Computed values

alpha-vanadium pentoxide (-1.5% (100) biaxial strain) was studied in r²SCAN+D3(BJ), where its static dielectric constant κ equals 18.8. As measured, unstrained V2O5 (Pmmn) has a static permittivity of 13.84.
Within DFT-r2SCAN, Sn2SeS3 [C2] is found to have an average volume per atom of 29.9 Å^3/atom.
Within DFT-HSE06, Ra3CaTa2O9 [P-3m1] is found to have a calculated band-gap energy of 4.91 eV.
TiPt5Zn2 [I4/mmm] was studied in DFT-r2SCAN, where its calculated band-gap energy equals 0.00 eV.
In2Ta3Te6 [R32] was studied in r²SCAN+rVV10, where its reflectance at 450 nm equals 41 %, its reflectance at 550 nm equals 40 %, its reflectance at 633 nm equals 41 % and its reflectance at 650 nm equals 41 %.
Within DFT-r2SCAN, CuAg5 [P-62m] is found to have an average volume per atom of 16.4 Å^3/atom.
Electrons as charge carriers in Li2CaHfF8 [I-4] was studied in r²SCAN + spin-orbit coupling (remark: The electrons are so heavy that they may hop rather than move in bands, which the calculation assumes), where its maximum PF/τ at 300 K equals 2.3 ×10¹⁰ W/(m K² s), its maximum PF/τ at 600 K equals 1.3 ×10¹⁰ W/(m K² s) and its maximum PF/τ at 900 K equals 0.92 ×10¹⁰ W/(m K² s).
Within OFR2, Mo7Ge [Pm-3] is found to have an enthalpy of formation of 0.02 eV/atom.
Within DFT-r2SCAN, HfRh4Zn3 [R-3m] is found to have a shortest Rh–Zn distance of 2.57 angstrom and a shortest Hf–Rh distance of 2.67 angstrom.
Within r²SCAN+rVV10, the (0001) surface of Bi4InTe7 [P-3m1] (ending in Te over Bi, Te and Bi) is found to have a work function of 4.80 eV.
Within r²SCAN+U, NaCo2F6 [C2/m] is found to have a 3d orbital population per Co atom (occupied states) of 6.9, a centre of gravity of the occupied Co 3d states with respect to the top of the valence band of -4.18 eV, a 2p orbital population per F atom (occupied states) of 5.7 and a centre of gravity of the occupied F 2p states with respect to the top of the valence band of -3.96 eV.
Within DFT-r2SCAN, SrCa4Pd5 [P4/mmm] is found to have an interband contribution to ε2 at 3 eV of 5.4 and an interband contribution to ε2 at 5 eV of 3.6.